Simulation summary

crystal	space group	method	result
In4MnCuS8	R3m, No. 160	DFT (r2SCAN)	electron occupation of the 3d subshell per copper atom 9.7; occupied Cu 3d band center relative to the Fermi level -1.86 eV; electron occupation of the 3d subshell per manganese atom 5.2; occupied Mn 3d band center relative to the Fermi level -3.44 eV; electron occupation of the 5s subshell per indium atom 0.9; occupied In 5s band center relative to the Fermi level -6.94 eV
SnNb2Zr	Cmcm, No. 63	DFT (r2SCAN)	electron occupation of the 4d subshell per zirconium atom 3.1; occupied Zr 4d band center relative to the Fermi level -1.68 eV; electron occupation of the 4d subshell per niobium atom 4.2; occupied Nb 4d band center relative to the Fermi level -1.81 eV; electron occupation of the 5s subshell per tin atom 1.3; occupied Sn 5s band center relative to the Fermi level -8.09 eV
VCr2C2	Cmcm	DFT (r2SCAN)	electron occupation of the 3d subshell per vanadium atom 3.8; occupied V 3d band center relative to the Fermi level -3.32 eV; electron occupation of the 3d subshell per chromium atom 5.0; occupied Cr 3d band center relative to the Fermi level -2.88 eV; electron occupation of the 2p subshell per carbon atom 3.4; occupied C 2p band center relative to the Fermi level -4.71 eV
PdSeIBr	P-1, No. 2	r2SCAN+rVV10	electron occupation of the 4d subshell per palladium atom 9.0; occupied Pd 4d band centre relative to the VBM -2.65 eV; electron occupation of the 4p subshell per selenium atom 4.0; occupied Se 4p band centre relative to the VBM -3.80 eV; electron occupation of the 5p subshell per iodine atom 5.1; occupied I 5p band centre relative to the VBM -2.55 eV
AgCa	Pm-3m, No. 221	DFT (r2SCAN)	electron occupation of the 4d subshell per silver atom 9.9; occupied Ag 4d band center relative to the Fermi level -5.05 eV
SnNbHf2	P4/mmm, No. 123	DFT (r2SCAN)	electron occupation of the 5p subshell per tin atom 3.0; occupied Sn 5p band center relative to the Fermi level -3.13 eV
Au2Mg2SbAs	Pm, No. 6	DFT (r2SCAN)	electron occupation of the 4s subshell per arsenic atom 1.9; occupied As 4s band center relative to the Fermi level -11.67 eV; electron occupation of the 4p subshell per arsenic atom 4.2; occupied As 4p band center relative to the Fermi level -3.92 eV
Li4PtRhO6	C2	DFT (r2SCAN)	electron occupation of the 5d subshell per platinum atom 7.6; occupied Pt 5d band centre relative to the VBM -4.03 eV; electron occupation of the 4d subshell per rhodium atom 7.0; occupied Rh 4d band centre relative to the VBM -3.21 eV; electron occupation of the 2p subshell per oxygen atom 5.0; occupied O 2p band centre relative to the VBM -3.61 eV
C4H9NO3	P212121, No. 19	r2SCAN+rVV10	electron occupation of the 2p subshell per nitrogen atom 4.0; occupied N 2p band centre relative to the VBM -6.67 eV
In2Pd6As	P-62m, No. 189	DFT (r2SCAN)	electron occupation of the 4d subshell per palladium atom 9.3; occupied Pd 4d band center relative to the Fermi level -2.79 eV; electron occupation of the 5s subshell per indium atom 1.1; occupied In 5s band center relative to the Fermi level -6.11 eV; electron occupation of the 5p subshell per indium atom 2.0; occupied In 5p band center relative to the Fermi level -3.22 eV
MgCe2K2Se6	C2/m, No. 12	r2SCAN+rVV10	electron occupation of the 3p subshell per potassium atom 6.0; occupied K 3p band centre relative to the VBM -12.80 eV; electron occupation of the 5d subshell per cerium atom 2.1; electron occupation of the 4f subshell per cerium atom 1.0; occupied Ce 4f band centre relative to the VBM -0.38 eV; electron occupation of the 4p subshell per selenium atom 4.7
Bi2PtPd6	C2/m, No. 12	DFT (r2SCAN)	electron occupation of the 6p subshell per bismuth atom 3.0; occupied Bi 6p band center relative to the Fermi level -4.37 eV
Sn2Cu4La3Ge2	Immm, No. 71	DFT (r2SCAN)	electron occupation of the 5s subshell per tin atom 1.4; occupied Sn 5s band center relative to the Fermi level -7.41 eV; electron occupation of the 5p subshell per tin atom 3.2; occupied Sn 5p band center relative to the Fermi level -2.29 eV; electron occupation of the 4s subshell per germanium atom 1.4; occupied Ge 4s band center relative to the Fermi level -8.42 eV
SnU3Rb3Se8	R-3m, No. 166	r2SCAN+rVV10	electron occupation of the 4p subshell per rubidium atom 6.0; occupied Rb 4p band center relative to the Fermi level -11.91 eV; electron occupation of the 6d subshell per uranium atom 2.2; electron occupation of the 5f subshell per uranium atom 3.0; occupied U 5f band center relative to the Fermi level -0.83 eV; electron occupation of the 5s subshell per tin atom 1.9
Al3RhLa	I4mm, No. 107	DFT (r2SCAN)	electron occupation of the 3p subshell per aluminum atom 2.1; occupied Al 3p band center relative to the Fermi level -2.81 eV
ZnAgCu	P4/nmm, No. 129	DFT (r2SCAN)	electron occupation of the 3d subshell per copper atom 9.8; occupied Cu 3d band center relative to the Fermi level -3.25 eV; electron occupation of the 4d subshell per silver atom 9.9; occupied Ag 4d band center relative to the Fermi level -5.07 eV; electron occupation of the 3d subshell per zinc atom 10; occupied Zn 3d band center relative to the Fermi level -7.74 eV
Cs2Ba2US6	C2/m	r2SCAN+rVV10	electron occupation of the 5p subshell per cesium atom 6.0; occupied Cs 5p band centre relative to the VBM -7.78 eV; electron occupation of the 5p subshell per barium atom 6.0; occupied Ba 5p band centre relative to the VBM -11.79 eV; electron occupation of the 6d subshell per uranium atom 2.9; electron occupation of the 5f subshell per uranium atom 2.7
PdV12Ge3	Pmmm, No. 47	DFT (r2SCAN)	electron occupation of the 3d subshell per vanadium atom 4.0; occupied V 3d band center relative to the Fermi level -1.58 eV; electron occupation of the 4d subshell per palladium atom 9.0; occupied Pd 4d band center relative to the Fermi level -4.65 eV; electron occupation of the 4s subshell per germanium atom 1.3; occupied Ge 4s band center relative to the Fermi level -9.71 eV
U2Fe3Si5	Ibam	DFT (r2SCAN)	electron occupation of the 6d subshell per uranium atom 3.1; occupied U 6d band center relative to the Fermi level -3.57 eV; electron occupation of the 5f subshell per uranium atom 2.9; occupied U 5f band center relative to the Fermi level -0.78 eV; electron occupation of the 3d subshell per iron atom 7.0; occupied Fe 3d band center relative to the Fermi level -2.18 eV
KSeO2F	P21/m, No. 11	DFT (r2SCAN)	electron occupation of the 3p subshell per potassium atom 6.0; occupied K 3p band centre relative to the VBM -10.96 eV; electron occupation of the 4p subshell per selenium atom 2.1; occupied Se 4p band centre relative to the VBM -4.41 eV; electron occupation of the 2p subshell per oxygen atom 4.9; occupied O 2p band centre relative to the VBM -1.94 eV
HfZrAu2Ga2	P-6m2	DFT (r2SCAN)	electron occupation of the 4s subshell per gallium atom 1.2; occupied Ga 4s band center relative to the Fermi level -7.31 eV; electron occupation of the 4p subshell per gallium atom 2.6; occupied Ga 4p band center relative to the Fermi level -3.39 eV
MnFe2GaN	C2/m	DFT (r2SCAN)	electron occupation of the 3d subshell per manganese atom 5.6; occupied Mn 3d band center relative to the Fermi level -2.95 eV; electron occupation of the 3d subshell per iron atom 6.6; occupied Fe 3d band center relative to the Fermi level -3.03 eV; electron occupation of the 4s subshell per gallium atom 1.3; occupied Ga 4s band center relative to the Fermi level -7.66 eV
CrSrTeO6	P312, No. 149	DFT (r2SCAN)	electron occupation of the 2p subshell per oxygen atom 5.0; occupied O 2p band centre relative to the VBM -3.05 eV
Sn2CdMgRb4	C2/m, No. 12	DFT (r2SCAN)	electron occupation of the 5p subshell per tin atom 4.0; occupied Sn 5p band centre relative to the VBM -0.90 eV
BeNaN	Cmce, No. 64	DFT (r2SCAN)	electron occupation of the 2p subshell per nitrogen atom 4.4; occupied N 2p band centre relative to the VBM -2.05 eV
Y2Ge2O7	P43212, No. 96	DFT (r2SCAN)	electron occupation of the 2p subshell per oxygen atom 5.0; occupied O 2p band centre relative to the VBM -1.75 eV
Bi2ZnRhO6	R3	DFT (r2SCAN)	electron occupation of the 6s subshell per bismuth atom 1.8; occupied Bi 6s band center relative to the Fermi level -9.13 eV; electron occupation of the 6p subshell per bismuth atom 1.3; occupied Bi 6p band center relative to the Fermi level -4.50 eV; electron occupation of the 3d subshell per zinc atom 9.9; occupied Zn 3d band center relative to the Fermi level -5.64 eV
C10H6O4N4	Fmmm	r2SCAN+rVV10	electron occupation of the 2p subshell per nitrogen atom 3.3; occupied N 2p band centre relative to the VBM -6.32 eV
Pd7La3Ge2	I4/mmm, No. 139	DFT (r2SCAN)	electron occupation of the 4s subshell per germanium atom 1.4; occupied Ge 4s band center relative to the Fermi level -9.28 eV; electron occupation of the 4p subshell per germanium atom 2.8; occupied Ge 4p band center relative to the Fermi level -3.38 eV
PdMgCuF6	P42nm, No. 102	r2SCAN+U	electron occupation of the 3d subshell per copper atom 9.1; occupied Cu 3d band centre relative to the VBM -3.97 eV; electron occupation of the 4d subshell per palladium atom 8.3; occupied Pd 4d band centre relative to the VBM -1.89 eV; electron occupation of the 2p subshell per fluorine atom 5.7; occupied F 2p band centre relative to the VBM -4.22 eV
CuS2O6F2	P-1, No. 2	r2SCAN+U+rVV10	electron occupation of the 2p subshell per fluorine atom 5.4; occupied F 2p band centre relative to the VBM -5.14 eV
SnCrRb2Br6	I4/mmm, No. 139	r2SCAN+U+rVV10	electron occupation of the 5p subshell per tin atom 1.5; electron occupation of the 4p subshell per bromine atom 5.5; occupied Br 4p band center relative to the Fermi level -3.75 eV